Simulation summary

Formula; Symmetry; System; Functional; Remark; Result
Zr2SnN; No. 166; -; DFT-PBEsol; -; "density of states within about 0.2 eV of the Fermi energy 0.470 states/eV per atom; average electron speed at the Fermi level 5.868 10⁵ m/s"
Ba3HfZrTiO9; No. 156; -; DFT-r2SCAN; -; wavenumber of the lowest-lying optical phonon at the Brillouin zone centre (negative if imaginary) 89.05 cm-1
Mg5Pt4Zn4; I4/m; -; DFT-r2SCAN; -; "unscreened Drude plasma energy 5.17 eV; minimum unscreened plasma energy over polarizations 4.71 eV; lowest plasmon frequency 8.80 eV; −ε1/ε2 at 633 nm 0.92; total solar absorptance of an opaque surface 27 %; daylight transmission at 10 nm thickness 28 %"
CdZn4Te4Se; No. 44; fluorine atom occupying a selenium lattice site (F_{Se}); DFT-HSE06; -; "ε(+/-) − Ev 1.30 eV; Ec − ε(+/-) 0.73 eV"
Be3Si9B36C; R3m; -; DFT-r2SCAN; -; "shear modulus 129 GPa; Young's modulus E 306 GPa"
Ti4AuSnN2; No. 187; -; DFT-r2SCAN; -; "interband contribution to ε2 at 3 eV 11; interband contribution to ε2 at 5 eV 11"
BaPt3Ga4; No. 123; -; DFT-r2SCAN; -; ρ × λ (worst axis) 29.0 ×10⁻¹⁶ Ω m²
(0001) barium zinc orthosilicate surface; No. 173; -; DFT-r2SCAN; may be polar; surface formation energy 1.11 J/m²
Ba2CuF7; No. 15; -; DFT-r2SCAN; without LO-TO splitting; highest optical phonon frequency at Γ 654 cm-1
BSiAsN4; No. 146; -; AM05; -; calculated smallest direct gap 4.185 eV
Pd8P; No. 139; -; DFT-r2SCAN; -; ρ × λ (worst axis) 8.68 ×10⁻¹⁶ Ω m²
C10H16Ag2I4N4; No. 2; electrons; HSE06 + SOC; -; "highest power factor normalised by the relaxation time at room temperature 5.4 ×10¹⁰ W/(m K² s); highest power factor normalised by the relaxation time at 600 K 8.6 ×10¹⁰ W/(m K² s); highest power factor normalised by the relaxation time at 900 K 9.8 ×10¹⁰ W/(m K² s)"
α-VTeO4; -; -; r2SCAN+U+rVV10; -; "Pugh's ductility index (B/G) 1.41; longitudinal sound velocity 4.17 km s⁻¹; transverse wave speed cT 2.52 km s⁻¹; Debye sound velocity vD 2.78 km s⁻¹; Debye temperature (ΘD) 353 K; κph,min 0.93 W m⁻¹ K⁻¹"
tin ditelluride; No. 164; -; DFT-PBEsol; -; "lattice parameter a 4.275 Å; cell length c 5.712 Å"
K4(H3PO4)(HSO4)2(SO4); P1; -; DFT-r2SCAN; -; me* 0.56 mₑ
In0.6875Ga0.3125As/ZnTe heterojunction grown on MgS0.5Te0.5(110); -; -; HSE06 + SOC; this method failed a lab check: barrier for electrons; conduction band offset Ec(second layer) − Ec(first layer) 1.634 eV
TaFeGe; Pnma; (010) surface, 3.8 Å film; DFT-r2SCAN; doubtful; work function 4.40 eV
AcAuGe; No. 194; -; DFT-r2SCAN; -; calculated E_gap 0.00 eV
InGa3As2Sb2; No. 160; +1.5% equibiaxial strain in (11-20); DFT-r2SCAN; -; wavenumber of the lowest-lying optical phonon at the Brillouin zone centre (negative if imaginary) 33.97 cm-1
PdCuGe; No. 12; -; DFT-r2SCAN; -; formation enthalpy -0.20 eV per atom
barium zinc fluoride; No. 36; -; BSE on r2SCAN; -; "F K-edge linear dichroism 3.13 Mb; Bethe-Salpeter exciton binding energy Eb of the first F 1s absorption peak 0.7 eV"
Bi2NbO5; P2/m; -; r2SCAN+rVV10; -; atomic volume 15.9 Å³/atom
Ag2ZnSnTe4; No. 82; -; DFT-HSE06; -; calculated E_gap 0.88 eV
Ni3GeO6; No. 148; -; r2SCAN+U; -; "density ρ 6.11 g/cm^3; decomposition energy ΔEd (compound minus competing phases) 56 meV per atom"